formula; functional; bulk elastic modulus [GPa]
kyawthuite (bismuth antimonate); r2SCAN; 99